{"formula": "monoclinic Lu₃Ni₂", "sg": "C2/m", "xc": "r2SCAN", "largest atomic moment [μB]": 0.04, "magnetisation [T]": 0.03, "size of the spin polarisation at Fermi level [%]": 15, "lead of parallel spins over the best other order [meV per magnetic atom]": 4}
{"formula": "orthorhombic NbP₃", "sg": "Pnma", "xc": "r2SCAN", "largest atomic moment [μB]": 0.64, "magnetisation [T]": 0.00, "size of the spin polarisation at Fermi level [%]": 0.0, "lead of parallel spins over the best other order [meV per magnetic atom]": -39}